1. Pb3ZrSn2O9 (Pmm2): PBEsol theoretical energy band gap 1.81 eV
2. D022 vanadium trialuminide, at 6 GPa: PBE theoretical energy band gap 0.00 eV
3. OsO2 (P42/mnm): PBE theoretical energy band gap 0.00 eV
4. LiMn6In2Sn4 (Amm2): r2SCAN theoretical energy band gap 0.00 eV